Within HSE06 hybrid DFT, electrons in Dy2O3 [Ia-3] is found to have a Seebeck coefficient at 900 K and a carrier concentration of 1e+18 cm⁻³ of -543 μV/K, a Seebeck coefficient at 900 K and a carrier concentration of 1e+19 cm⁻³ of -346 μV/K and a Seebeck coefficient at 900 K and a carrier concentration of 1e+20 cm⁻³ of -163 μV/K.

Within HSE06 + SOC, n-type conduction in orthorhombic LiNb3O8 [Cmcm, no. 63] is found to have a Seebeck coefficient at 900 K and a carrier concentration of 1e+18 cm⁻³ of -685 μV/K, a Seebeck coefficient at 900 K and a carrier concentration of 1e+19 cm⁻³ of -486 μV/K, a Seebeck coefficient at 900 K and a carrier concentration of 1e+20 cm⁻³ of -289 μV/K and a Seebeck coefficient at 900 K and a carrier concentration of 1e+21 cm⁻³ of -99 μV/K.

Within r2SCAN + SOC, n-type conduction in cubic Mg6PdO8 [Fm-3m, no. 225] is found to have a Seebeck coefficient at 900 K and a carrier concentration of 1e+18 cm⁻³ of -711 μV/K, a Seebeck coefficient at 900 K and a carrier concentration of 1e+19 cm⁻³ of -513 μV/K, a Seebeck coefficient at 900 K and a carrier concentration of 1e+20 cm⁻³ of -316 μV/K and a Seebeck coefficient at 900 K and a carrier concentration of 1e+21 cm⁻³ of -135 μV/K.

Mobile holes (h⁺) in orthorhombic WO3 [Pbcm, no. 57] was studied in HSE06 + SOC, where its Seebeck coefficient at 900 K and a carrier concentration of 1e+18 cm⁻³ equals 819 μV/K, its Seebeck coefficient at 900 K and a carrier concentration of 1e+19 cm⁻³ equals 621 μV/K, its Seebeck coefficient at 900 K and a carrier concentration of 1e+20 cm⁻³ equals 423 μV/K and its Seebeck coefficient at 900 K and a carrier concentration of 1e+21 cm⁻³ equals 227 μV/K.

N-type conduction in rhombohedral Sc3InS6 [R3, no. 146] was studied in r2SCAN + SOC, where its Seebeck coefficient at 900 K and a carrier concentration of 1e+18 cm⁻³ equals -734 μV/K, its Seebeck coefficient at 900 K and a carrier concentration of 1e+19 cm⁻³ equals -535 μV/K, its Seebeck coefficient at 900 K and a carrier concentration of 1e+20 cm⁻³ equals -337 μV/K and its Seebeck coefficient at 900 K and a carrier concentration of 1e+21 cm⁻³ equals -141 μV/K.

Within r2SCAN + SOC, mobile holes (h⁺) in trigonal Sr3Mg2Cu2Sb4 [P-3m1, no. 164] (remark: The undoped crystal's own electrons and holes change the coefficient by 10 μV/K or more up to 10¹⁸ per cm³ at 600 K and up to 10¹⁹ at 900 K, and the second set's often at heavier doping and lower temperature too. Those values hang on the gap, and on giving electrons and holes the same relaxation time. r2SCAN usually makes a gap too narrow. HSE06 gives these bands a gap of 0.60 eV) is found to have a Seebeck coefficient at 900 K and a carrier concentration of 1e+18 cm⁻³ of 76 μV/K, a Seebeck coefficient at 900 K and a carrier concentration of 1e+19 cm⁻³ of 159 μV/K and a Seebeck coefficient at 900 K and a carrier concentration of 1e+20 cm⁻³ of 126 μV/K.

Mobile holes (h⁺) in monoclinic C6H8Cl2N2O2Zn [Pc, no. 7] was studied in HSE06 + SOC (remark: The holes are so heavy that they may hop rather than move in bands, which the calculation assumes), where its Seebeck coefficient at 900 K and a carrier concentration of 1e+18 cm⁻³ equals 776 μV/K, its Seebeck coefficient at 900 K and a carrier concentration of 1e+19 cm⁻³ equals 578 μV/K, its Seebeck coefficient at 900 K and a carrier concentration of 1e+20 cm⁻³ equals 379 μV/K and its Seebeck coefficient at 900 K and a carrier concentration of 1e+21 cm⁻³ equals 172 μV/K.

N-type conduction in trigonal InGeTe3 [P-31m, no. 162] was studied in HSE06 + SOC, where its Seebeck coefficient at 900 K and a carrier concentration of 1e+18 cm⁻³ equals -428 μV/K, its Seebeck coefficient at 900 K and a carrier concentration of 1e+19 cm⁻³ equals -435 μV/K, its Seebeck coefficient at 900 K and a carrier concentration of 1e+20 cm⁻³ equals -246 μV/K and its Seebeck coefficient at 900 K and a carrier concentration of 1e+21 cm⁻³ equals -82 μV/K.

Within HSE06 hybrid DFT, n-type conduction in tetragonal TmAgTe2 is found to have a Seebeck coefficient at 900 K and a carrier concentration of 1e+18 cm⁻³ of -665 μV/K, a Seebeck coefficient at 900 K and a carrier concentration of 1e+19 cm⁻³ of -468 μV/K, a Seebeck coefficient at 900 K and a carrier concentration of 1e+20 cm⁻³ of -275 μV/K and a Seebeck coefficient at 900 K and a carrier concentration of 1e+21 cm⁻³ of -125 μV/K.

N-type conduction in monoclinic TeS2O8 [C2/m, no. 12] was studied in r2SCAN + SOC, where its Seebeck coefficient at 900 K and a carrier concentration of 1e+18 cm⁻³ equals -665 μV/K, its Seebeck coefficient at 900 K and a carrier concentration of 1e+19 cm⁻³ equals -467 μV/K, its Seebeck coefficient at 900 K and a carrier concentration of 1e+20 cm⁻³ equals -273 μV/K and its Seebeck coefficient at 900 K and a carrier concentration of 1e+21 cm⁻³ equals -109 μV/K.

Within HSE06 + SOC, electrons in BaZr(AsO4)2 [C2/m] is found to have a Seebeck coefficient at 900 K and a carrier concentration of 1e+18 cm⁻³ of -665 μV/K, a Seebeck coefficient at 900 K and a carrier concentration of 1e+19 cm⁻³ of -466 μV/K, a Seebeck coefficient at 900 K and a carrier concentration of 1e+20 cm⁻³ of -269 μV/K and a Seebeck coefficient at 900 K and a carrier concentration of 1e+21 cm⁻³ of -86 μV/K.

Within HSE06 + SOC, n-type conduction in monoclinic BaWTeO5F2 [P21/c, no. 14] is found to have a Seebeck coefficient at 900 K and a carrier concentration of 1e+18 cm⁻³ of -779 μV/K, a Seebeck coefficient at 900 K and a carrier concentration of 1e+19 cm⁻³ of -581 μV/K, a Seebeck coefficient at 900 K and a carrier concentration of 1e+20 cm⁻³ of -383 μV/K and a Seebeck coefficient at 900 K and a carrier concentration of 1e+21 cm⁻³ of -192 μV/K.

Within r2SCAN + SOC, n-type conduction in alpha-La2W2O9 (remark: The electrons are so heavy that they may hop rather than move in bands, which the calculation assumes) is found to have a Seebeck coefficient at 900 K and a carrier concentration of 1e+18 cm⁻³ of -743 μV/K, a Seebeck coefficient at 900 K and a carrier concentration of 1e+19 cm⁻³ of -544 μV/K, a Seebeck coefficient at 900 K and a carrier concentration of 1e+20 cm⁻³ of -345 μV/K and a Seebeck coefficient at 900 K and a carrier concentration of 1e+21 cm⁻³ of -139 μV/K.

Holes in Na2PdH2 [I4/mmm] was studied in r2SCAN + SOC (remark: The undoped crystal's own electrons and holes change the coefficient by 10 μV/K or more up to 10²⁰ per cm³ at 300 K, up to 10²¹ at 600 K and up to 10²¹ at 900 K, and the second set's often at heavier doping and lower temperature too. Those values, of which some even have their sign reversed, hang on the overlap, and on giving electrons and holes the same relaxation time. r2SCAN can close a real gap. HSE06 gives these bands no gap), where its Seebeck coefficient at 900 K and a carrier concentration of 1e+18 cm⁻³ equals -55 μV/K, its Seebeck coefficient at 900 K and a carrier concentration of 1e+19 cm⁻³ equals -55 μV/K, its Seebeck coefficient at 900 K and a carrier concentration of 1e+20 cm⁻³ equals -53 μV/K and its Seebeck coefficient at 900 K and a carrier concentration of 1e+21 cm⁻³ equals 20 μV/K.

Within HSE06 + SOC, n-type conduction in monoclinic SrHf(AsO4)2 [C2/m, no. 12] is found to have a Seebeck coefficient at 900 K and a carrier concentration of 1e+18 cm⁻³ of -674 μV/K, a Seebeck coefficient at 900 K and a carrier concentration of 1e+19 cm⁻³ of -476 μV/K, a Seebeck coefficient at 900 K and a carrier concentration of 1e+20 cm⁻³ of -280 μV/K and a Seebeck coefficient at 900 K and a carrier concentration of 1e+21 cm⁻³ of -99 μV/K.

N-type conduction in rhombohedral LaAgSeS [R-3m, no. 166] was studied in HSE06 + SOC, where its Seebeck coefficient at 900 K and a carrier concentration of 1e+18 cm⁻³ equals -602 μV/K, its Seebeck coefficient at 900 K and a carrier concentration of 1e+19 cm⁻³ equals -406 μV/K, its Seebeck coefficient at 900 K and a carrier concentration of 1e+20 cm⁻³ equals -228 μV/K and its Seebeck coefficient at 900 K and a carrier concentration of 1e+21 cm⁻³ equals -111 μV/K.

Within r2SCAN + SOC, n-type conduction in monoclinic MgSnAsP [Cc, no. 9] is found to have a Seebeck coefficient at 900 K and a carrier concentration of 1e+18 cm⁻³ of -477 μV/K, a Seebeck coefficient at 900 K and a carrier concentration of 1e+19 cm⁻³ of -300 μV/K, a Seebeck coefficient at 900 K and a carrier concentration of 1e+20 cm⁻³ of -208 μV/K and a Seebeck coefficient at 900 K and a carrier concentration of 1e+21 cm⁻³ of -138 μV/K.

Mobile holes (h⁺) in monoclinic LaAg(CO3)2 [C2/c, no. 15] was studied in r2SCAN + SOC (remark: The holes are so heavy that they may hop rather than move in bands, which the calculation assumes), where its Seebeck coefficient at 900 K and a carrier concentration of 1e+18 cm⁻³ equals 835 μV/K, its Seebeck coefficient at 900 K and a carrier concentration of 1e+19 cm⁻³ equals 636 μV/K, its Seebeck coefficient at 900 K and a carrier concentration of 1e+20 cm⁻³ equals 438 μV/K and its Seebeck coefficient at 900 K and a carrier concentration of 1e+21 cm⁻³ equals 234 μV/K.

Within HSE06 + SOC, n-type conduction in rhombohedral Ag3AsO4 [R3c, no. 161] is found to have a Seebeck coefficient at 900 K and a carrier concentration of 1e+18 cm⁻³ of -507 μV/K, a Seebeck coefficient at 900 K and a carrier concentration of 1e+19 cm⁻³ of -311 μV/K and a Seebeck coefficient at 900 K and a carrier concentration of 1e+20 cm⁻³ of -135 μV/K.

Within HSE06 + SOC, mobile holes (h⁺) in monoclinic CuScSeS [C2/m, no. 12] is found to have a Seebeck coefficient at 900 K and a carrier concentration of 1e+18 cm⁻³ of 622 μV/K, a Seebeck coefficient at 900 K and a carrier concentration of 1e+19 cm⁻³ of 426 μV/K, a Seebeck coefficient at 900 K and a carrier concentration of 1e+20 cm⁻³ of 251 μV/K and a Seebeck coefficient at 900 K and a carrier concentration of 1e+21 cm⁻³ of 130 μV/K.

Within r2SCAN + SOC, holes in YCu2InO4 [P-3m1] (remark: The undoped crystal's own electrons and holes change the coefficient by 10 μV/K or more up to 10¹⁸ per cm³ at 600 K and up to 10¹⁹ at 900 K, and the second set's often at heavier doping and lower temperature too. Those values, of which some even have their sign reversed, hang on the gap, and on giving electrons and holes the same relaxation time. r2SCAN usually makes a gap too narrow. HSE06 gives these bands a gap of 1.89 eV) is found to have a Seebeck coefficient at 900 K and a carrier concentration of 1e+18 cm⁻³ of -202 μV/K, a Seebeck coefficient at 900 K and a carrier concentration of 1e+19 cm⁻³ of 525 μV/K, a Seebeck coefficient at 900 K and a carrier concentration of 1e+20 cm⁻³ of 477 μV/K and a Seebeck coefficient at 900 K and a carrier concentration of 1e+21 cm⁻³ of 279 μV/K.

Within HSE06 + SOC, holes in YMoN3 [P21/m] is found to have a Seebeck coefficient at 900 K and a carrier concentration of 1e+18 cm⁻³ of 768 μV/K, a Seebeck coefficient at 900 K and a carrier concentration of 1e+19 cm⁻³ of 569 μV/K, a Seebeck coefficient at 900 K and a carrier concentration of 1e+20 cm⁻³ of 372 μV/K and a Seebeck coefficient at 900 K and a carrier concentration of 1e+21 cm⁻³ of 182 μV/K.

Within HSE06 + SOC, mobile holes (h⁺) in orthorhombic BaSrZr2O6 [Cmmm, no. 65] is found to have a Seebeck coefficient at 900 K and a carrier concentration of 1e+18 cm⁻³ of 843 μV/K, a Seebeck coefficient at 900 K and a carrier concentration of 1e+19 cm⁻³ of 644 μV/K, a Seebeck coefficient at 900 K and a carrier concentration of 1e+20 cm⁻³ of 447 μV/K and a Seebeck coefficient at 900 K and a carrier concentration of 1e+21 cm⁻³ of 255 μV/K.

N-type conduction in rhombohedral CuAsO3 [R-3, no. 148] was studied in HSE06 + SOC, where its Seebeck coefficient at 900 K and a carrier concentration of 1e+18 cm⁻³ equals -356 μV/K, its Seebeck coefficient at 900 K and a carrier concentration of 1e+19 cm⁻³ equals -262 μV/K and its Seebeck coefficient at 900 K and a carrier concentration of 1e+20 cm⁻³ equals -104 μV/K.

N-type conduction in cubic Ag3PS4 [P-43n, no. 218] was studied in HSE06 + SOC, where its Seebeck coefficient at 900 K and a carrier concentration of 1e+18 cm⁻³ equals -456 μV/K, its Seebeck coefficient at 900 K and a carrier concentration of 1e+19 cm⁻³ equals -263 μV/K and its Seebeck coefficient at 900 K and a carrier concentration of 1e+20 cm⁻³ equals -107 μV/K.

Within HSE06 + SOC, holes in Se2S [P21] is found to have a Seebeck coefficient at 900 K and a carrier concentration of 1e+18 cm⁻³ of 677 μV/K, a Seebeck coefficient at 900 K and a carrier concentration of 1e+19 cm⁻³ of 479 μV/K, a Seebeck coefficient at 900 K and a carrier concentration of 1e+20 cm⁻³ of 289 μV/K and a Seebeck coefficient at 900 K and a carrier concentration of 1e+21 cm⁻³ of 139 μV/K.

Within r2SCAN + SOC, electrons in Cs2PtH6 [Fm-3m] is found to have a Seebeck coefficient at 900 K and a carrier concentration of 1e+18 cm⁻³ of -733 μV/K, a Seebeck coefficient at 900 K and a carrier concentration of 1e+19 cm⁻³ of -534 μV/K, a Seebeck coefficient at 900 K and a carrier concentration of 1e+20 cm⁻³ of -337 μV/K and a Seebeck coefficient at 900 K and a carrier concentration of 1e+21 cm⁻³ of -146 μV/K.

Within r2SCAN + SOC, n-type conduction in defect chalcopyrite HgGa2Se4 is found to have a Seebeck coefficient at 900 K and a carrier concentration of 1e+18 cm⁻³ of -403 μV/K, a Seebeck coefficient at 900 K and a carrier concentration of 1e+19 cm⁻³ of -216 μV/K and a Seebeck coefficient at 900 K and a carrier concentration of 1e+20 cm⁻³ of -94 μV/K.

Holes in YSe2 [P21/c] was studied in r2SCAN + SOC (remark: The undoped crystal's own electrons and holes change the coefficient by 10 μV/K or more up to 10¹⁹ per cm³ at 600 K and up to 10¹⁹ at 900 K, and the second set's often at heavier doping and lower temperature too. Those values hang on the gap, and on giving electrons and holes the same relaxation time. r2SCAN usually makes a gap too narrow. HSE06 gives these bands a gap of 0.54 eV), where its Seebeck coefficient at 900 K and a carrier concentration of 1e+18 cm⁻³ equals 198 μV/K, its Seebeck coefficient at 900 K and a carrier concentration of 1e+19 cm⁻³ equals 248 μV/K, its Seebeck coefficient at 900 K and a carrier concentration of 1e+20 cm⁻³ equals 233 μV/K and its Seebeck coefficient at 900 K and a carrier concentration of 1e+21 cm⁻³ equals 60 μV/K.

Within HSE06 + SOC, mobile holes (h⁺) in rhombohedral Ge2TeSe [R3m, no. 160] is found to have a Seebeck coefficient at 900 K and a carrier concentration of 1e+18 cm⁻³ of -88 μV/K, a Seebeck coefficient at 900 K and a carrier concentration of 1e+19 cm⁻³ of 24 μV/K, a Seebeck coefficient at 900 K and a carrier concentration of 1e+20 cm⁻³ of 162 μV/K and a Seebeck coefficient at 900 K and a carrier concentration of 1e+21 cm⁻³ of 60 μV/K.

Within HSE06 + SOC, n-type conduction in hexagonal NaSrP [P-62m, no. 189] is found to have a Seebeck coefficient at 900 K and a carrier concentration of 1e+18 cm⁻³ of -533 μV/K, a Seebeck coefficient at 900 K and a carrier concentration of 1e+19 cm⁻³ of -340 μV/K, a Seebeck coefficient at 900 K and a carrier concentration of 1e+20 cm⁻³ of -179 μV/K and a Seebeck coefficient at 900 K and a carrier concentration of 1e+21 cm⁻³ of -72 μV/K.

N-type conduction in tetragonal CaTiO3 perovskite was studied in HSE06 + SOC, where its Seebeck coefficient at 900 K and a carrier concentration of 1e+18 cm⁻³ equals -769 μV/K, its Seebeck coefficient at 900 K and a carrier concentration of 1e+19 cm⁻³ equals -570 μV/K, its Seebeck coefficient at 900 K and a carrier concentration of 1e+20 cm⁻³ equals -373 μV/K and its Seebeck coefficient at 900 K and a carrier concentration of 1e+21 cm⁻³ equals -180 μV/K.